r²SCAN+rVV10 predicts that F5 H1 Ru1 in C2/c has a conventional cell volume (28 atoms) of 328.4 Å³ and a volume per atom of 11.73 Å³.
GGA-PBEsol gives Na2SnCAsO7 in P21/m a conventional cell volume (Z = 2) of 348.1 Å³.
MACE-MPA-0 (machine-learned potential) gives Ge1 O2 in C2/m a conventional cell volume (Z = 6) of 184.9 Å³.
r²SCAN gives Ga2 Ge7 in R-3m a conventional cell volume (hexagonal axes) of 1217 Å³ and a number of atoms in the cell of 54.
GAM gives Ag1 Bi1 In2 Ni1 Sb1 in C2 a conventional cell volume (Z = 2) of 275.8 Å³.
PET-MAD-S 1.6 (machine-learned potential) gives C1 N4 Ta2 W3 in Amm2 a conventional cell volume (20 atoms) of 209.2 Å³.
r²SCAN gives Al1 C2 Nb4 Ru1 in P-6m2 a conventional cell volume of 113.5 Å³ and a number of formula units Z of 1.
r²SCAN+rVV10 predicts that Cl3 Fe1 in R-3c has a conventional cell volume (hexagonal axes) of 500.2 Å³, a number of formula units Z of 6 and a volume per atom of 20.84 Å³.
PET-OMat-S (machine-learned potential) gives Bi1 S1 Sc4 Te2 in Pmmm a conventional cell volume (8 atoms) of 193.1 Å³ and a volume per atom of 24.14 Å³.
vdW-DF-C09 predicts that Bi4 Ge1 S8 Sn1 in C2/m has a conventional cell volume of 682.5 Å³, a number of formula units Z of 2 and a volume per atom of 24.37 Å³.
HSE06+D3 gives Cd1 Cl6 Mg2 in P-31m a conventional cell volume of 202.2 Å³ and a number of formula units Z of 1.
LDA predicts that GeI2 in P-3m1 has a conventional cell volume (Z = 3) of 299.5 Å³.
r²SCAN gives Mo1 O6 Y3 in R-3 a conventional cell volume (hexagonal axes) of 848.4 Å³ and a number of atoms in the cell of 60.
PBE+D3(BJ) gives Al1 Ga1 S3 in R3c a conventional cell volume (hexagonal axes) of 524.9 Å³, a number of atoms in the cell of 30 and a volume per atom of 17.50 Å³.
GGA-PBEsol predicts that PbB2ZrO6 in R-3 has a conventional cell volume (hexagonal axes) of 368.7 Å³ and a number of formula units Z of 3.
r²SCAN predicts that Au1 Ge1 U1 in P63/mmc has a conventional cell volume of 265.9 Å³ and a number of formula units Z of 4.